Computed values

Within r2SCAN, Pd in place of Co at the interface of CoSi2(111) on Si(111), type B (0.65×10¹⁴ per cm²) (remark: an idealized interface; this method failed its lab check) is found to have a shift of the electron barrier (doped less clean) of -0.04 eV.
Within HSE06, Pt substituting for Co at the type-B CoSi2(111)/Si(111) interface (1.95×10¹⁴ cm⁻²) (remark: an idealized interface; the same calculation in r2SCAN failed its lab check) is found to have a shift of the electron barrier (doped less clean) of -0.18 eV.
Within HSE06, F in an interstitial site at the interface of a CoSi2(001) film with a Si0.5Ge0.5(001) substrate (1.62×10¹⁴ cm⁻²) (remark: another sort of site lies lower; a lone dopant may differ; an idealized interface; the same calculation in r2SCAN failed its lab check) is found to have a shift of the electron barrier (doped less clean) of -0.13 eV.
Within r2SCAN, Si(111)/PdSi(001) heterointerface with As atoms occupying Si sites (0.65×10¹⁴ cm⁻²) (remark: an idealized interface; this method failed its lab check) is found to have a shift of the electron barrier (doped less clean) of 0.01 eV.
Within r2SCAN, O as an interstitial at the interface of CoSi2(111) on Si(111), type A (0.65×10¹⁴ per cm²) (remark: an idealized interface; this method failed its lab check) is found to have a shift of the electron barrier (doped less clean) of -0.04 eV.
Within HSE06, boron replacing silicon at the interface between CoSi(001) and Si(001) (1.35×10¹⁴ cm⁻²) (remark: an idealized interface; the same calculation in r2SCAN failed its lab check) is found to have a shift of the electron barrier (doped less clean) of 0.24 eV.